DFT results

According to r²SCAN, NaBiO2 (space group C2/c) has a formation energy of -1.5 eV per atom.
According to r²SCAN, the (0001) surface of Ca2MnPt3 (space group R-3m) (ending in Ca over 3 Pt) has a work function Φ of 2.1 eV.
At the r²SCAN level, Cu3ZnCr8Se16 (space group R3m) (at 300 K) shows a wavenumber below which vibrational modes carry 50% of the heat current of 48 cm⁻¹ and a wavenumber below which vibrational modes carry 90% of the heat current of 96 cm⁻¹.
According to r²SCAN+U shifted to the HSE06 gap, NaLiUBr6 (space group P-31c) has a photon energy at which the direct absorption coefficient reaches 1 μm⁻¹ of 3.89 eV, a calculated E_onset − Eg of 0.76 eV, a photon energy at which the direct absorption coefficient reaches 10 μm⁻¹ of 4.54 eV, an α at 589 nm (direct transitions only) of 0.00 per μm and a maximum theoretical PV efficiency for a 0.5-micrometer-thick absorber (direct absorption only) of 0.8 %.
At the r²SCAN+rVV10 level, InGeTe3 (0001) (space group P-31m) shows a surface electron affinity Eea calculated with a semilocal XC functional of 4.71 eV and a surface IE (semilocal DFT) of 5.44 eV.
At the r²SCAN level, Zr5InSn3 (space group P6_3/mcm) shows a real part of the dielectric function at 633 nm of 3.3 and an imaginary part of the dielectric constant at a wavelength of 633 nm of 20.
At the HSE06 level, La6Te3SeS2 (space group C2/m) shows a calculated SOC-corrected band gap of 0.00 eV.
According to r²SCAN, V2CrPtN (space group P4/mmm) has a V 3d partial density of states at the Fermi level per eV per V atom of 1.17, a Cr 3d partial density of states at the Fermi level per eV per Cr atom of 0.51, a Pt 5d partial density of states at the Fermi level per eV per Pt atom of 0.27 and a N 2p partial density of states at the Fermi level per eV per N atom of 0.077.
According to r²SCAN+rVV10 with dielectric-dependent hybrid r²SCAN band edges, cubic CuBr (110) on a tetragonal AlInP2 (100) [zincblende (110)] substrate (remark: not checked against measurements) has a hole barrier from CuBr into AlInP2 of -0.42 eV and an electron barrier from AlInP2 into CuBr of -0.11 eV.
At the r²SCAN level, Y5Sc3S8 (space group R-3m) shows a CIE L* of 88, an a* (CIELAB colour) of -3, a CIE 1976 b* coordinate of 36 and a C* (CIELAB color) of 36.
According to r²SCAN+rVV10, amorphous TiZrOx (Ti:Zr = 70:30) (remark: a learned potential made the glass) has a density (d) of 4.470 g cm⁻³, an elastic modulus of 136.626 GPa, a mean cation coordination number of 6.120, a mean bond length ⟨d⟩ of 2.018 Å and a formation energy E_f of -3.410 eV per atom.
At the r²SCAN with HSE06's shift level, amorphous As45Se55 (remark: a learned potential made the glass; this method failed a lab check: Tauc gap, between like materials) shows a calculated E_Tauc of 1.508 eV.
At the r²SCAN+rVV10 level, Cs4CaSn3Cl12 (space group Im-3m) shows an electric field gradient Vzz at Cs of -0.58 ×10²¹ V/m², a cesium electric field gradient (EFG) asymmetry parameter of 0.00, a magnitude of the Cs quadrupole coupling constant of 0.048 MHz, a highest NQR transition frequency for Cs of 0.010 MHz, an electric field gradient Vzz at Ca of 0.00 ×10²¹ V/m² and an electric field gradient Vzz at Sn of 4.76 ×10²¹ V/m².
At the r²SCAN level, Pt3Cu4 (space group R3m) (+1% biaxial strain in the (0001) plane) shows an out-of-plane strain ε⊥ for the (0001) orientation of -0.923 %.
According to r²SCAN+U and HSE06, Mn2GaCrO6 (space group P1) (remark: signs depend on the cell's orientation) has a piezoelectric coefficient d11 of 0.4 pC/N, a piezoelectric coefficient d12 of -1.1 pC/N, a piezoelectric coefficient d13 of 0.0 pC/N, a piezoelectric coefficient d14 of 1.6 pC/N, a piezoelectric coefficient d15 of -3.3 pC/N and a piezoelectric coefficient d16 of 1.2 pC/N.
According to r²SCAN+rVV10, C2H4K2N2O5 (space group P21/c) has a K 3p orbital occupancy per atom of 6.0, a mean energy of the filled potassium 3p states measured from the valence band edge of -12.09 eV, a C 2p orbital occupancy per atom of 2.3, a mean energy of the filled carbon 2p states measured from the valence band edge of -6.39 eV, an O 2p orbital occupancy per atom of 4.7 and a mean energy of the filled oxygen 2p states measured from the valence band edge of -3.54 eV.
According to r²SCAN+rVV10, La4SiAs2Se (space group P2/m) has a formation energy of -1.7 eV per atom.
At the PET-OMat-S (machine-learned potential) level, Hf2Ge (space group I4/mcm) shows an atomic volume of 19 A^3/atom.
According to r²SCAN+U, SnVO(PO4) (space group P-1) has a theoretical density of 4.60 g cm⁻³ and a signed distance to the hull of all other phases (positive above) of -4 meV/atom.
According to r²SCAN, Ba3WN4 (space group Pbca) has an atomic volume of 22 A^3/atom.
According to r²SCAN+rVV10, Tl2BiSbS4 (space group Imma) has a magnitude of the Sb quadrupole coupling constant of 20.3 MHz and a highest NQR transition frequency for Sb of 6.10 MHz.
At the r²SCAN level, Y2Pd12As7 (space group P-3) shows a free-carrier plasma frequency of 2.50 eV, a vF,rms of 2.81 ×10⁵ m/s, a ρ0λ product of 24.3 ×10⁻¹⁶ Ω m², a minimum plasma energy ħω_p of 2.06 eV, a max. plasma freq. of 3.20 eV and a product of bulk resistivity and mean free path (ρ0λ) along the optimal axis of 16.3 ×10⁻¹⁶ Ω m².
At the MACE-MPA-0 (machine-learned potential) level, Mn3FeNi2Ge2 (space group Fmmm) shows a vt (polycrystal) of 2.843 km s⁻¹ and a θD from elastic constants of 408.0 K.
At the r²SCAN level, LaAuIn5 (space group P4/mmm) shows an In 5s orbital occupancy per atom of 1.2, an occupied In 5s band center relative to the Fermi level of -5.49 eV, an In 5p orbital occupancy per atom of 1.9 and an occupied In 5p band center relative to the Fermi level of -3.20 eV.